Calculated properties

Calculations on AgPd5Sc6 (Immm, No. 71) with r²SCAN yield an elastic constant (C44) of 43.1 GPa, an elastic constant (C55) of 29.9 GPa and an elastic constant (C66) of 42.7 GPa. With r²SCAN, we obtain for BiCu2F8K (I422, No. 97) an elastic constant (C11) of 83.9 GPa, an elastic constant (C12) of 40.1 GPa, an elastic constant (C13) of 54.3 GPa, an elastic constant (C33) of 133 GPa, an elastic constant (C44) of 15.6 GPa and an elastic constant (C66) of 30.6 GPa. Calculations on B2CaO6Sr2 (C2/m, No. 12) with r²SCAN (remark: without LO-TO splitting) yield a top optical phonon of 1265 cm⁻¹. With r²SCAN, we obtain for O4RhV (Cmcm, No. 63) a mean phonon frequency (Rh) of 249 cm-1, a mean phonon frequency (V) of 407 cm-1 and a mean phonon frequency (O) of 473 cm-1.